First-principles data

Task: estimate the r2SCAN + spin-orbit coupling result for hole-type charge carriers in TiSnGeO6 (P-31c).
Answer: Seebeck coefficient S at T = 600 K and doping concentration 1e+18 cm⁻³ 804 μV K⁻¹, Seebeck coefficient S at T = 600 K and doping concentration 1e+19 cm⁻³ 606 μV K⁻¹, Seebeck coefficient S at T = 600 K and doping concentration 1e+20 cm⁻³ 409 μV K⁻¹ and Seebeck coefficient S at T = 600 K and doping concentration 1e+21 cm⁻³ 221 μV K⁻¹

Q: What does r²SCAN give for Zr3Fe8Ge (R3m)?
A: The average partial charge on zirconium by Bader partitioning is 1.38 e, the average partial charge on iron by Bader partitioning is -0.45 e and the average partial charge on germanium by Bader partitioning is -0.58 e.

Q: What does r2SCAN+rVV10 give for a neutral vacancy on the sulfur sublattice (VS) in Cd5TeS4 (I-4m2) (at the S-rich extreme)?
A: The formation enthalpy is 2.91 eV.

Task: estimate the r²SCAN result for W2RhZn (P4/mmm).
Answer: net spin moment 0.00 Bohr magnetons per atom

Task: estimate the r2SCAN + spin-orbit coupling result for hole-type charge carriers in Tb(HCO2)3 (terbium formate) (R3m).
Answer: Seebeck coefficient S at T = 900 K and doping concentration 1e+18 cm⁻³ 861 μV K⁻¹, Seebeck coefficient S at T = 900 K and doping concentration 1e+19 cm⁻³ 663 μV K⁻¹, Seebeck coefficient S at T = 900 K and doping concentration 1e+20 cm⁻³ 464 μV K⁻¹ and Seebeck coefficient S at T = 900 K and doping concentration 1e+21 cm⁻³ 264 μV K⁻¹

Task: estimate the r2SCAN+rVV10 with HSE06 band edges result for I4/mmm Nd2O2Te(102) on P-3m1 Sm2O2S(01-11) (remark: 4f levels left out).
Answer: band offset VBM(Nd2O2Te) − VBM(Sm2O2S) 1.83 eV and band offset CBM(Nd2O2Te) − CBM(Sm2O2S) 0.07 eV

Q: What does r2SCAN+rVV10 give for Ca2Co4B4ON (Cmmm) (under uniaxial strain of -2.4% in the [100] direction)?
A: The atomic volume is 10.0 Å³/atom.

Q: What does HSE give for In2Al3P4Sb (R3m) ((11-20) biaxial strain, ε = -1%)?
A: The a-axis length is 4.061 Å, the length of lattice vector c is 49.71 Å, the crystal density is 3.870 g/cm³, the ⟨d_NN⟩ is 2.438 Å, the minimum first-shell distance around Al is 2.346 Å and the maximum first-shell bond length around aluminum is 2.635 Å.

Q: What does r²SCAN give for LiHf7Si7Te7 (C2/c)?
A: The crystal density is 7.52 g/cm³, the energy relative to the most stable decomposition products is 25 meV atom⁻¹, the cohesive energy is 5.10 eV atom⁻¹ and the DOS at the Fermi level is 0.25 per eV per atom.

Q: What does r²SCAN give for NiIrGe2 (Pmc2_1)?
A: The Ni-3d N(E_F) per eV per Ni atom is 0.31, the Ir-5d N(E_F) per eV per Ir atom is 0.35, the Ge-4s N(E_F) per eV per Ge atom is 0.037 and the Ge-4p N(E_F) per eV per Ge atom is 0.17.

Q: What does r2SCAN+rVV10 give for KTe6 (C2/c)?
A: The mean Bader atomic volume of potassium is 21.7 Å^3 and the mean Bader atomic volume of tellurium is 36.8 Å^3.

Q: What does r2SCAN+rVV10 give for 76.1ZnO-8.7Ga2O3-15.2SnO2 glass (mol%) (remark: a learned potential made the glass)?
A: The mass per unit volume is 5.776 g/cm³, the Young's modulus of elasticity is 106.046 GPa, the mean number of nearest neighbours around a cation is 4.527, the average distance between bonded atoms is 1.990 Å and the ΔE_f is -1.683 eV atom⁻¹.

Q: What does r2SCAN, Reuss's bound at 300 K give for ThC2 (thorium dicarbide) (I4/mmm)?
A: The B_R (300 K, r2SCAN) is 139.4 GPa.

Task: estimate the r²SCAN result for glassy Ti58Ca24Si12W6 (remark: a learned potential made the glass; the alloy has partly unmixed; this method failed its lab check).
Answer: thermal conductivity at 600 K 6.76 W m⁻¹ K⁻¹

Task: estimate the r2SCAN+U+rVV10 result for K3VCl7 (Cm).
Answer: E_form -1.76 eV atom⁻¹

Q: What does r²SCAN give for the (101) surface of LaPt2Ge2 (P4/nmm) (ending in PtGe over PtGe and PtGe)?
A: The work function φ is 4.79 eV.

Task: estimate the r²SCAN result for the (010) surface of LaPdO3 (Pnma) (ending in half a plane of O over LaO).
Answer: work function φ 5.33 eV

Q: What does r²SCAN give for CaBi7Ti6O24 (P1)?
A: The distance to the convex hull is 15 meV atom⁻¹, the cohesive energy is 5.39 eV atom⁻¹, the crystal density is 7.44 g/cm³ and the E_form (SOC) is -2.289 eV atom⁻¹.

Q: What does MACE-MPA-0 (machine-learned potential) give for Zr6CO2 (P-31m)?
A: The lowest zone-centre optic mode frequency (negative when imaginary) is 106.9 cm⁻¹.

Q: What does r²SCAN give for Sc3Mo (Pnma)?
A: The electric field gradient V_zz at Mo is -5.92 ×10²¹ V/m², the asymmetry parameter of the electric field gradient at Mo is 0.92, the size of the Mo NMR quadrupolar coupling C_Q is 3.15 MHz and the highest Mo NQR frequency is 0.843 MHz.

Task: estimate the r²SCAN result for HfZrPd2Ag2In2 (P-4m2).
Answer: Im ε_inter at ħω = 0.5 eV 19, Im ε_inter at ħω = 0.75 eV 21, Im ε_inter at ħω = 1 eV 29, Im ε_inter at ħω = 1.25 eV 29, Im ε_inter at ħω = 1.5 eV 23 and Im ε_inter at ħω = 2 eV 12

Task: estimate the r²SCAN result for CsCl-type HoAu.
Answer: bulk modulus B_0 101 GPa

Q: What does r2SCAN+rVV10 give for Sr4SbAsO (I4mm) (at 300 K)?
A: The κ_L ∥ a (within one 100 nm grain) is 1.8 W m⁻¹ K⁻¹, the intragranular κ_lat along the b axis (grain size 100 nm) is 1.8 W m⁻¹ K⁻¹ and the c-axis lattice thermal conductivity of a single 100 nm grain is 0.99 W m⁻¹ K⁻¹.

Task: estimate the r2SCAN+rVV10 result for Bi2In2Te5 (P-3m1).
Answer: ρλ figure of merit along the worst transport axis 35.2 ×10⁻¹⁶ Ω m²